r²SCAN run on In4RhCa (space group Cmcm, #63) finished: ε2^inter(3 eV) = 11, ε2^inter(5 eV) = 5.3
r²SCAN run on SnAl2Au2 (space group I4/mmm, #139) finished: ε2^inter(3 eV) = 10, ε2^inter(5 eV) = 4.2
r²SCAN run on Cu2BaP2 (space group I4/mmm, #139) finished: ε2^inter(3 eV) = 12, ε2^inter(5 eV) = 8.9
r²SCAN run on ZrTaN (space group P4/nmm) finished: ε2^inter(0.5 eV) = 44, ε2^inter(0.75 eV) = 28, ε2^inter(1 eV) = 25, ε2^inter(1.25 eV) = 26, ε2^inter(1.5 eV) = 23, ε2^inter(2 eV) = 17
r²SCAN run on HfZrMoCu (space group F-43m) finished: ε2^inter(0.5 eV) = 56, ε2^inter(0.75 eV) = 71, ε2^inter(1 eV) = 47, ε2^inter(1.25 eV) = 45, ε2^inter(1.5 eV) = 35, ε2^inter(2 eV) = 23
r²SCAN run on Zn2AuCu (space group I-4m2, #119) finished: ε2^inter(3 eV) = 11, ε2^inter(5 eV) = 4.8
r2SCAN+rVV10 run on La6SbTe3S2 (space group C2/m) finished: ε2^inter(0.5 eV) = 35, ε2^inter(0.75 eV) = 33, ε2^inter(1 eV) = 14, ε2^inter(1.25 eV) = 5.9, ε2^inter(1.5 eV) = 3.4, ε2^inter(2 eV) = 2.7
r²SCAN run on Zn4Rh2La (space group P4_2/mnm, #136) finished: ε2^inter(3 eV) = 13, ε2^inter(5 eV) = 7.4